Computed values

## La7Hf (Fm-3m)
DFT (r2SCAN) results
nearest-neighbour La–Hf distance: 3.65 angstrom
smallest lanthanum–lanthanum separation d_min: 3.65 angstrom

## C₁₈H₁₅AgN₄O₄ (P1̄)
r2SCAN+rVV10 results
density: 1.90 g/cm^3

## Tl2MnGeSe4 (I-42m)
r2SCAN+rVV10 results
ΔEf: -0.57 eV per atom

## C16H10CdN4O4S2 (P-1)
r2SCAN+rVV10 results
n(Cd 4d) per atom summed over filled states: 10
occupied Cd 4d band centre relative to the VBM: -7.05 eV
n(C 2p) per atom summed over filled states: 2.6
occupied C 2p band centre relative to the VBM: -5.44 eV
n(O 2p) per atom summed over filled states: 4.8
occupied O 2p band centre relative to the VBM: -3.67 eV

## ZnGa₄As₄S (R3m)
PET-OMat-S (machine-learned potential) results
lowest zone-center optical phonon frequency (negative if imaginary): 41.69 cm-1

## Rh4Cu6NiRu (P-1)
PET-OMat-S (machine-learned potential) results
ΔEf: 0.08 eV per atom

## La₅N₄ (Immm), neutral N vacancy (V_N), N-rich growth conditions
DFT (r2SCAN) results
energy of formation: 3.27 eV

## Cu2ZnSnSe4 (I-42m), Re substituting for Sn, 1 in 5
DFT (r2SCAN) results
lattice constant a: 5.670 angstrom
unit cell dimension c: 11.35 angstrom
avg. dopant–NN distance (4 neighbors): 2.391 angstrom
lattice volume change on a per-atom basis: -1.368 %